According to r²SCAN+rVV10, NaBF4 (I-4) has a cell volume V (12 atoms) of 136.1 Å³.

According to rVV10, S (P3221, #154) (remark: doubtful: it relaxed to a cell whose proportions differ from the given one's by over 8%) has a unit cell volume (9 atoms) of 216.7 Å³ and a volume per atom of 24.07 Å³.

At the PET-OMat-S (machine-learned potential) level, In5AlAs6 (Cm, #8) shows a volume of the unit cell of 685.0 Å³ and a number of formula units Z of 2.

According to SevenNet-l3i5 (machine-learned potential), orthorhombic LaTaO4 has a unit-cell volume (24 atoms) of 337.2 Å³.

According to r²SCAN+rVV10, TlNbO3 (Fd-3m, #227) has a volume of the conventional unit cell of 1203 Å³ and a number of formula units Z of 16.

According to r²SCAN, wurtzite SiC has a unit cell volume of 41.36 Å³, a number of formula units Z of 2 and a volume per atom of 10.34 Å³.

At the r²SCAN level, Ta2Ni4Al5Ge (I4/mmm) shows a cell volume of 320.5 Å³ and a number of formula units Z of 2.

According to HSE06, Ba2GaSbO6 (Fm-3m, #225) has a conventional cell volume of 521.4 Å³ and a number of formula units Z of 4.

According to LDA, Bi2Ga2AlSb5 (R3m, #160) has a conventional cell volume (hexagonal axes) of 983.3 Å³ and a number of formula units Z of 3.

At the r²SCAN0 level, AgTe (Pnma) shows a cell volume V (Z = 16) of 857.6 Å³.

At the r²SCAN level, WGe2 (P6222, #180) shows a unit cell volume (9 atoms) of 135.7 Å³.

At the rev-vdW-DF2 level, ordered InTe0.5Se0.5 (P2/m, #10) shows a cell volume (8 atoms) of 266.6 Å³.